According to PET-MAD-S 1.6 (machine-learned potential), MgCdZn2S4 [P3m1] has a volume of the conventional unit cell of 174.1 Å³, a number of formula units Z of 1 and a volume per atom of 21.76 Å³.
At the PBE+D3(BJ) level, calcium metasilicate [R-3c] shows a volume of the conventional unit cell (hexagonal axes) of 411.4 Å³, a number of atoms in the cell of 30 and a volume per atom of 13.71 Å³.
According to r2SCAN, Cu4Pd12S7 [I-43m] has a conventional cell volume (Z = 2) of 700.6 Å³.
At the r2SCAN+rVV10 level, SrIn2As2 [P6_3/mmc] shows a conventional cell volume of 280.9 Å³ and a number of atoms in the cell of 10.